First-principles data

Mn5Ir (Cmmm) / r²SCAN / conventional cell volume 168.6 Å³ / number of formula units Z 2 / volume per atom 14.05 Å³
orthorhombic Ni3Fr2Se4 (Fmmm, no. 69) / r2SCAN+rVV10 / conventional cell volume (Z = 4) 972.7 Å³
monoclinic Cs4As3Cl3 (Cm, no. 8) / LDA / conventional cell volume (Z = 2) 715.1 Å³
RuPtGeSi (P21) / r²SCAN / conventional cell volume (8 atoms) 112.6 Å³
tetragonal Sn4Co (I41/acd, no. 142) / PBEsol / conventional cell volume (Z = 8) 866.9 Å³
c-BAs / PBEsol / conventional cell volume 108.4 Å³ / number of formula units Z 4
monoclinic Pd4TiHf2P4 (Pm, no. 6) / PET-OMat-S (machine-learned potential) / conventional cell volume (11 atoms) 179.8 Å³ / volume per atom 16.34 Å³
orthorhombic InScN2 (Pna21, no. 33) / PBE / conventional cell volume 243.4 Å³ / number of formula units Z 4
orthorhombic Al2Pt2Co (Imm2, no. 44) / r²SCAN / conventional cell volume (10 atoms) 137.4 Å³ / volume per atom 13.74 Å³
GeSi2 (P3m1) / GFN1-xTB (tight binding) / conventional cell volume (6 atoms) 136.4 Å³
monoclinic AlB3Sb3As (Pm, no. 6) / r²SCAN / conventional cell volume 155.7 Å³ / number of atoms in the cell 8
monoclinic VNb3S10 (Pm, no. 6) / HSE06+D3 / conventional cell volume 390.0 Å³ / number of atoms in the cell 14
monoclinic RhTi (P2/m, no. 10) / PET-OMat-S (machine-learned potential) / conventional cell volume 89.83 Å³ / number of formula units Z 3 / volume per atom 14.97 Å³
tetragonal In2MgSiN4 (I-4, no. 82) / r²SCAN / conventional cell volume 205.6 Å³ / number of formula units Z 2 / volume per atom 12.85 Å³
tetragonal Rh2FeSc3 (P4/mmm, no. 123) / TM / conventional cell volume 95.54 Å³ / number of formula units Z 1
orthorhombic VCoO4 (Cmmm, no. 65) / PBE / conventional cell volume 112.1 Å³ / number of atoms in the cell 12
monoclinic ordered LiAlSe0.5Te1.5 (C2, no. 5) / PET-MAD-S 1.6 (machine-learned potential) / conventional cell volume (16 atoms) 452.1 Å³ / volume per atom 28.26 Å³
CoScVS4 (C2/m) / r2SCAN+rVV10 / conventional cell volume (56 atoms) 997.4 Å³ / volume per atom 17.81 Å³
tetragonal BiRb2OF5 (I4mm, no. 107) / LDA / conventional cell volume 325.0 Å³ / number of atoms in the cell 18
monoclinic In2AgNi (C2/m, no. 12) / r²SCAN / conventional cell volume 472.9 Å³ / number of atoms in the cell 24
orthorhombic Ir6Lu2YCa3 (Cmmm, no. 65) / HSE06 / conventional cell volume 462.7 Å³ / number of formula units Z 2
trigonal Al4Ti8CN3 (P-3m1, no. 164) / PBEsol / conventional cell volume (Z = 1) 208.8 Å³
LiAg2VO4 (Pc) / r²SCAN / conventional cell volume 211.0 Å³ / number of formula units Z 2
cubic SiI4 (Pa-3, no. 205) / revTPSS (remark: it relaxed far from the starting structure) / conventional cell volume 2824 Å³ / number of atoms in the cell 40
tetragonal CoPt4CrP (P4/mmm, no. 123) / PBEsol (remark: doubtful) / conventional cell volume 98.39 Å³ / number of atoms in the cell 7
tetragonal Al7Ce2Sb10 (P-4m2, no. 115) / PBE / conventional cell volume 559.7 Å³ / number of atoms in the cell 19
zinc-blende GaN (F-43m) / r²SCAN / conventional cell volume (Z = 4) 90.99 Å³ / volume per atom 11.37 Å³
monoclinic GeSn2N4 (P21/m, no. 11) / r²SCAN / conventional cell volume (14 atoms) 213.0 Å³ / volume per atom 15.21 Å³
cubic AlSb (F-43m, no. 216) / revTPSS / conventional cell volume 236.1 Å³ / number of formula units Z 4 / volume per atom 29.51 Å³
rhombohedral YRbS2 (R-3m, no. 166) / r²SCAN / conventional cell volume (hexagonal axes) 328.9 Å³ / number of atoms in the cell 12
hexagonal ZnHgSSe (P63mc, no. 186) / Stillinger-Weber (force field) / conventional cell volume 192.1 Å³ / number of formula units Z 2
tetragonal ordered YCoSi0.75Ge0.25 (I4mm, no. 107) / r²SCAN / conventional cell volume (24 atoms) 423.5 Å³